Formula  Space group  Method  Remark  Result
F<sub>7</sub>Rb<sub>3</sub>Ti  P4/mbm, no. 127  GGA-PBE  -  conventional cell volume 416.1 Å³; number of formula units Z 2; volume per atom 18.91 Å³
Hf<sub>3</sub>MoN<sub>6</sub>  Ia-3, no. 206  r2SCAN meta-GGA  -  conventional cell volume 973.6 Å³; number of atoms in the cell 80; volume per atom 12.17 Å³
B<sub>3</sub>BeSc<sub>2</sub>  P6/mmm, no. 191  r2SCAN meta-GGA  -  conventional cell volume (Z = 2) 131.2 Å³
α-H<sub>2</sub>Mg  -  vdW-DF3-opt2  -  conventional cell volume (Z = 2) 60.60 Å³
EuHg<sub>3</sub>  P6<sub>3</sub>/mmc, no. 194  GGA-PBEsol  not the ground state  conventional cell volume (Z = 2) 195.1 Å³
As<sub>2</sub>SnSr  C2/c, no. 15  r2SCAN+rVV10  -  conventional cell volume 1861 Å³; number of formula units Z 16
Br<sub>2</sub>O<sub>2</sub>SnSr  P4mm, no. 99  r2SCAN+rVV10  -  conventional cell volume (6 atoms) 123.0 Å³; volume per atom 20.50 Å³
Fe<sub>2</sub>Ti  P6<sub>3</sub>/mmc, no. 194  r2SCAN meta-GGA  -  conventional cell volume 318.5 Å³; number of formula units Z 8
Zr2Zn3Ge  Pmm2  MACE-MPA-0 (machine-learned potential)  -  conventional cell volume 104.7 Å³; number of atoms in the cell 6; volume per atom 17.46 Å³
Al<sub>2</sub>AsN  P-4m2, no. 115  GGA-PBE  -  conventional cell volume (Z = 1) 63.84 Å³
BaSn  P63/mmc  GGA-PBEsol  -  conventional cell volume 166.4 Å³; number of atoms in the cell 4
HgSb2  Pna21  r2SCAN meta-GGA  -  conventional cell volume 429.7 Å³; number of atoms in the cell 12; volume per atom 35.81 Å³
In<sub>2</sub>PdPt  P4/mmm, no. 123  r2SCAN meta-GGA  -  conventional cell volume 70.24 Å³; number of atoms in the cell 4
O<sub>3</sub>SnZn  Amm2, no. 38  r2SCAN meta-GGA  -  conventional cell volume (10 atoms) 166.7 Å³; volume per atom 16.67 Å³
ZrTiO4  P2/c  GGA-PBE  -  conventional cell volume (12 atoms) 157.7 Å³; volume per atom 13.14 Å³
P<sub>3</sub>W<sub>2</sub>  C2/m, no. 12  PET-OMat-S (machine-learned potential)  -  conventional cell volume 312.6 Å³; number of formula units Z 4
BiScO4  Cmmm  r2SCAN+rVV10  -  conventional cell volume 153.4 Å³; number of formula units Z 2
Ge<sub>2</sub>Si<sub>3</sub>Sn  P3m1, no. 156  GFN1-xTB (tight binding)  -  conventional cell volume (Z = 1) 144.7 Å³
C<sub>2</sub>LaNi  Amm2, no. 38  optB86b-vdW  -  conventional cell volume (Z = 2) 110.1 Å³
Fe<sub>2</sub>MoTi<sub>3</sub>  P4/mmm, no. 123  EAM (force field)  -  conventional cell volume 89.67 Å³; number of atoms in the cell 6
OsSi<sub>3</sub>Sr  I4mm, no. 107  r2SCAN meta-GGA  -  conventional cell volume (10 atoms) 184.1 Å³; volume per atom 18.41 Å³
Nb<sub>3</sub>Si<sub>3</sub>Ti<sub>2</sub>  P6<sub>3</sub>/mcm, no. 193  GGA-PBEsol  -  conventional cell volume 245.0 Å³; number of formula units Z 2
rocksalt BiY  Fm-3m, no. 225  r2SCAN meta-GGA  -  conventional cell volume (8 atoms) 252.7 Å³; volume per atom 31.59 Å³
CrO<sub>4</sub>Ti  Pna2<sub>1</sub>, no. 33  r2SCAN+U  -  conventional cell volume (Z = 4) 236.6 Å³; volume per atom 9.860 Å³